Simulation summary

ZrNbO4 in C2/m was studied in r2SCAN (remark: has imaginary modes), where its most imaginary phonon frequency equals -112 cm^-1, its phonon cut-off frequency ν_max equals 919 cm^-1 and its highest longitudinal-optic mode frequency at the Brillouin zone centre equals 919 cm^-1.

CsLaNb2O7 in P4/mmm was studied in r2SCAN (remark: has imaginary modes), where its most imaginary phonon frequency equals -123 cm^-1 and its phonon cut-off frequency ν_max equals 931 cm^-1.

cubic K2SeBr6 in Fm-3m was studied in r²SCAN+rVV10 (remark: has imaginary modes), where its most imaginary phonon frequency equals -29 cm^-1, its phonon cut-off frequency ν_max equals 260 cm^-1 and its highest longitudinal-optic mode frequency at the Brillouin zone centre equals 257 cm^-1.

Within r²SCAN+U, cubic In2MnZnF6 in Fm-3m (remark: has imaginary modes) is found to have a most imaginary phonon frequency of -42 cm^-1 and a phonon cut-off frequency ν_max of 475 cm^-1.